Calculated properties

* MgIr4Zn2Ga (P4/mmm): DFT-r2SCAN E_above_hull 43 meV/atom, cohesive energy per atom 4.84 eV/atom, Fermi-level density of states 0.38 per eV per atom, bare Sommerfeld coefficient 7.12 mJ/(mol K²), density 14.91 g/cm³, heat of formation with spin-orbit effects included -0.316 eV/atom
* TiNi<sub>5</sub>Si (P4/mmm, #123): DFT-r2SCAN E_above_hull 69 meV/atom, cohesive energy per atom 5.09 eV/atom, Fermi-level density of states 0.19 per eV per atom, bare Sommerfeld coefficient 3.08 mJ/(mol K²), density 7.48 g/cm³
* CrNi6Ag (P4/mmm): DFT-r2SCAN E_above_hull 146 meV/atom, cohesive energy per atom 4.14 eV/atom, Fermi-level density of states 1.05 per eV per atom, bare Sommerfeld coefficient 19.76 mJ/(mol K²), density 9.21 g/cm³
* Sr2PtZn3Al4 (P-4m2): DFT-r2SCAN E_above_hull 84 meV/atom, cohesive energy per atom 3.27 eV/atom, Fermi-level density of states 0.43 per eV per atom, bare Sommerfeld coefficient 10.2 mJ/(mol K²), density 5.49 g/cm³, heat of formation with spin-orbit effects included -0.458 eV/atom
* TiMn<sub>5</sub>Rh<sub>6</sub> (Cmmm, #65): DFT-r2SCAN E_above_hull 0.0 meV/atom, cohesive energy per atom 5.02 eV/atom, Fermi-level density of states 0.55 per eV per atom, bare Sommerfeld coefficient 15.5 mJ/(mol K²), density 9.26 g/cm³
* Sc<sub>2</sub>Pd<sub>5</sub>In (Pbam, #55): DFT-r2SCAN E_above_hull 19 meV/atom, cohesive energy per atom 4.73 eV/atom, Fermi-level density of states 0.65 per eV per atom, bare Sommerfeld coefficient 12.32 mJ/(mol K²), density 9.25 g/cm³
* Ba<sub>6</sub>AsP<sub>2</sub> (C2/m, #12): r2SCAN+rVV10 E_above_hull 30 meV/atom, cohesive energy per atom 3.67 eV/atom, Fermi-level density of states 0.10 per eV per atom, bare Sommerfeld coefficient 2.07 mJ/(mol K²), density 3.61 g/cm³
* ZrCoGa (P-62m, #189): DFT-r2SCAN E_above_hull 5 meV/atom, cohesive energy per atom 4.94 eV/atom, Fermi-level density of states 0.60 per eV per atom, bare Sommerfeld coefficient 4.23 mJ/(mol K²), density 7.86 g/cm³
* W<sub>2</sub>FeB<sub>2</sub> (P4/mbm, #127): DFT-r2SCAN E_above_hull 0.0 meV/atom, cohesive energy per atom 6.97 eV/atom, Fermi-level density of states 0.35 per eV per atom, bare Sommerfeld coefficient 4.15 mJ/(mol K²), density 14.06 g/cm³, heat of formation with spin-orbit effects included -0.360 eV/atom
* Au<sub>2</sub>ZnIn (Pmmn, #59): DFT-r2SCAN E_above_hull 35 meV/atom, cohesive energy per atom 2.90 eV/atom, Fermi-level density of states 0.32 per eV per atom, bare Sommerfeld coefficient 3.04 mJ/(mol K²), density 12.02 g/cm³, heat of formation with spin-orbit effects included -0.232 eV/atom
* Ca<sub>3</sub>Ag<sub>5</sub>Al<sub>6</sub> (Pmmn, #59): DFT-r2SCAN E_above_hull 23 meV/atom, cohesive energy per atom 3.30 eV/atom, Fermi-level density of states 0.38 per eV per atom, bare Sommerfeld coefficient 12.5 mJ/(mol K²), density 4.86 g/cm³
* CsCuPaTe<sub>4</sub> (P2<sub>1</sub>/m, #11): r2SCAN+rVV10 E_above_hull 11 meV/atom, cohesive energy per atom 3.98 eV/atom, Fermi-level density of states 0.17 per eV per atom, bare Sommerfeld coefficient 2.73 mJ/(mol K²), density 6.75 g/cm³, heat of formation with spin-orbit effects included -0.878 eV/atom
* MnTeSe<sub>4</sub> (C2/m, #12): r2SCAN+rVV10 E_above_hull 50 meV/atom, cohesive energy per atom 3.09 eV/atom, Fermi-level density of states 0.24 per eV per atom, bare Sommerfeld coefficient 3.36 mJ/(mol K²), density 5.69 g/cm³, heat of formation with spin-orbit effects included -0.294 eV/atom
* SrPd3Ge (Imma): DFT-r2SCAN E_above_hull 54 meV/atom, cohesive energy per atom 4.24 eV/atom, Fermi-level density of states 0.40 per eV per atom, bare Sommerfeld coefficient 4.70 mJ/(mol K²), density 7.66 g/cm³
* Y<sub>3</sub>RhO (Cmcm, #63): DFT-r2SCAN E_above_hull 82 meV/atom, cohesive energy per atom 5.75 eV/atom, Fermi-level density of states 0.64 per eV per atom, bare Sommerfeld coefficient 7.55 mJ/(mol K²), density 6.30 g/cm³
* CrRh<sub>2</sub>S<sub>4</sub> (P4<sub>1</sub>22, #91): DFT-r2SCAN E_above_hull 114 meV/atom, cohesive energy per atom 4.39 eV/atom, Fermi-level density of states 0.47 per eV per atom, bare Sommerfeld coefficient 7.77 mJ/(mol K²), density 5.36 g/cm³
* WRu<sub>2</sub>Zn (Fm-3m, #225): DFT-r2SCAN E_above_hull 0.0 meV/atom, cohesive energy per atom 5.68 eV/atom, Fermi-level density of states 0.11 per eV per atom, bare Sommerfeld coefficient 1.08 mJ/(mol K²), density 13.36 g/cm³, heat of formation with spin-orbit effects included -0.169 eV/atom
* Zr<sub>4</sub>NiGe (P4/mcc, #124): DFT-r2SCAN E_above_hull 44 meV/atom, cohesive energy per atom 5.73 eV/atom, Fermi-level density of states 0.86 per eV per atom, bare Sommerfeld coefficient 12.18 mJ/(mol K²), density 7.10 g/cm³
* LaAgGa3 (I4mm): DFT-r2SCAN E_above_hull 33 meV/atom, cohesive energy per atom 3.60 eV/atom, Fermi-level density of states 0.31 per eV per atom, bare Sommerfeld coefficient 3.70 mJ/(mol K²), density 7.32 g/cm³
* Zr<sub>8</sub>Fe<sub>2</sub>Pd (C2/m, #12): DFT-r2SCAN E_above_hull 124 meV/atom, cohesive energy per atom 5.42 eV/atom, Fermi-level density of states 0.81 per eV per atom, bare Sommerfeld coefficient 20.9 mJ/(mol K²), density 7.12 g/cm³
* VMnCoSi (F-43m): DFT-r2SCAN E_above_hull 85 meV/atom, cohesive energy per atom 4.72 eV/atom, Fermi-level density of states 0.52 per eV per atom, bare Sommerfeld coefficient 4.88 mJ/(mol K²), density 7.21 g/cm³
* SrLaGe<sub>2</sub> (Pmc2<sub>1</sub>, #26): DFT-r2SCAN E_above_hull 60 meV/atom, cohesive energy per atom 4.16 eV/atom, Fermi-level density of states 0.50 per eV per atom, bare Sommerfeld coefficient 4.76 mJ/(mol K²), density 5.58 g/cm³
* Sc4RuCu2Al (R-3m): DFT-r2SCAN E_above_hull 17 meV/atom, cohesive energy per atom 4.65 eV/atom, Fermi-level density of states 0.56 per eV per atom, bare Sommerfeld coefficient 10.64 mJ/(mol K²), density 5.17 g/cm³
* YScAuZn (F-43m, #216): DFT-r2SCAN E_above_hull 65 meV/atom, cohesive energy per atom 3.88 eV/atom, Fermi-level density of states 0.63 per eV per atom, bare Sommerfeld coefficient 5.92 mJ/(mol K²), density 7.85 g/cm³, heat of formation with spin-orbit effects included -0.636 eV/atom
* YHfCu<sub>2</sub>Ga<sub>2</sub> (P-6m2, #187): DFT-r2SCAN E_above_hull 6 meV/atom, cohesive energy per atom 4.51 eV/atom, Fermi-level density of states 0.42 per eV per atom, bare Sommerfeld coefficient 6.00 mJ/(mol K²), density 8.36 g/cm³, heat of formation with spin-orbit effects included -0.518 eV/atom
* Ca<sub>2</sub>Au<sub>6</sub>Zn<sub>9</sub> (P6/mmm, #191): DFT-r2SCAN E_above_hull 81 meV/atom, cohesive energy per atom 2.56 eV/atom, Fermi-level density of states 0.37 per eV per atom, bare Sommerfeld coefficient 15.0 mJ/(mol K²), density 9.47 g/cm³, heat of formation with spin-orbit effects included -0.340 eV/atom
* Sc<sub>6</sub>ZnTe<sub>2</sub> (P-62m, #189): DFT-r2SCAN E_above_hull 12 meV/atom, cohesive energy per atom 4.06 eV/atom, Fermi-level density of states 0.98 per eV per atom, bare Sommerfeld coefficient 20.70 mJ/(mol K²), density 4.88 g/cm³, heat of formation with spin-orbit effects included -0.698 eV/atom
* TiNiBi (Pmma): r2SCAN+rVV10 E_above_hull 55 meV/atom, cohesive energy per atom 4.41 eV/atom, Fermi-level density of states 0.57 per eV per atom, bare Sommerfeld coefficient 4.05 mJ/(mol K²), density 8.75 g/cm³, heat of formation with spin-orbit effects included -0.267 eV/atom
* ScMgMo (P4/nmm, #129): DFT-r2SCAN E_above_hull 0.0 meV/atom, cohesive energy per atom 3.82 eV/atom, Fermi-level density of states 0.65 per eV per atom, bare Sommerfeld coefficient 4.59 mJ/(mol K²), density 4.50 g/cm³
* Ba2RuRhGa6 (Immm): DFT-r2SCAN E_above_hull 35 meV/atom, cohesive energy per atom 3.84 eV/atom, Fermi-level density of states 0.42 per eV per atom, bare Sommerfeld coefficient 9.9 mJ/(mol K²), density 6.64 g/cm³
* La<sub>4</sub>SnP<sub>2</sub> (I-42d, #122): r2SCAN+rVV10 E_above_hull 77 meV/atom, cohesive energy per atom 5.22 eV/atom, Fermi-level density of states 0.84 per eV per atom, bare Sommerfeld coefficient 13.93 mJ/(mol K²), density 6.10 g/cm³, heat of formation with spin-orbit effects included -1.302 eV/atom
* Mo<sub>2</sub>SiP (Imm2, #44): DFT-r2SCAN E_above_hull 100 meV/atom, cohesive energy per atom 5.30 eV/atom, Fermi-level density of states 0.51 per eV per atom, bare Sommerfeld coefficient 4.76 mJ/(mol K²), density 7.09 g/cm³